Computed values

Formula, Method, Remark, Electron Schottky barrier [eV], Hole Schottky barrier [eV]
hexagonal PtSb(10-10) on top of trigonal MgI2(0001), r2SCAN+rVV10 with HSE06 band edges, this method failed a lab check: a barrier's change between two metals on one substrate, 1.87, 2.27